First-principles data

When Ba<sub>5</sub>In<sub>4</sub>Se<sub>7</sub>Te<sub>4</sub> (Imm2, no. 44) is calculated with r2SCAN+rVV10, the energy above hull is 1 meV/atom, the cohesive energy is 4.04 eV/atom, the density is 5.40 g/cm³ and the formation energy with spin-orbit coupling is -1.506 eV/atom.
When AsPd<sub>2</sub>Pt (I-4, no. 82) is calculated with hybrid DFT (HSE06), the calculated band gap is 0.00 eV.
We ran BLYP on Ge<sub>2</sub>Ir<sub>2</sub>Sr (I4/mmm, no. 139) and found that its density of states within about 0.2 eV of the Fermi level is 0.262 states/eV per atom.
We ran DFT (r2SCAN) on CaMg<sub>2</sub>Pd (Cmcm, no. 63) and found that its resistivity times mean free path along worst axis is 17.7 ×10⁻¹⁶ Ω m².
We ran MS0 on CuHfSi<sub>2</sub> (P4/nmm, no. 129) and found that its density of states within about 0.2 eV of the Fermi level is 0.372 states/eV per atom.
When BiFeO<sub>6</sub>Sb (P-3, no. 147) (temp. 300 K) is calculated with r2SCAN+U, the lattice thermal conductivity is 5.7 W/(m K), the isotopically pure lattice thermal conductivity is 5.7 W/(m K), the lattice thermal conductivity in 100 nm grains is 3.5 W/(m K), the lattice thermal diffusivity is 2.2 mm²/s, the isochoric heat capacity is 2.57 MJ/(m³ K) and the heat capacity weighted anharmonic linewidth percent of frequency is 1.5.
We ran r2SCAN with HSE06 band edges on Ir vacancy in BiIrS (P213) (in the growth that favours it most) and found that its formation energy with Fermi level in mid gap is 2.12 eV.
We ran r2SCAN+U+rVV10 on I<sub>8</sub>Na<sub>6</sub>Ni (Fm-3m, no. 225) and found that its mean Bader basin volume (Na) is 10.0 Å³, its mean Bader basin volume (Ni) is 13.3 Å³ and its mean Bader basin volume (I) is 52.4 Å³.